Al3GaN4 (P-43m) | PET-MAD-S 1.6 (machine-learned potential) | unit cell volume: 85.42 Å³ | number of formula units Z: 1
MgIn2Se4 (P-42m) | MS2 | unit cell volume: 199.0 Å³ | number of formula units Z: 1 | volume per atom: 28.43 Å³
VNb (#65) | MACE-MPA-0 (machine-learned potential) | unit cell volume (Z = 2): 63.75 Å³
AlGa2Sb3 (#119) | GGA-PBEsol | unit cell volume: 345.0 Å³ | number of formula units Z: 2
Ga2Se5 (C2) | r2SCAN+rVV10 | unit cell volume (Z = 2): 352.8 Å³
Si3CGe2 (P3m1) | GGA-PBEsol | unit cell volume (Z = 1): 103.8 Å³
UTlF6 (#148) | GGA-PBEsol | unit cell volume (hexagonal axes): 424.6 Å³ | number of formula units Z: 3 | volume per atom: 17.69 Å³
Zn6IrRu (#25) | r²SCAN | unit cell volume (8 atoms): 108.3 Å³
AgCuMg (#74) | PET-OMat-S (machine-learned potential) | unit cell volume (Z = 4): 203.7 Å³
AlScTa2O8 (P2) | GGA-PBEsol | unit cell volume (12 atoms): 130.0 Å³
NbTaC2 (#115) | GGA-PBE | unit cell volume: 56.52 Å³ | number of formula units Z: 1
MgAs4 (P41212) | r2SCAN+rVV10 | unit cell volume (Z = 4): 462.6 Å³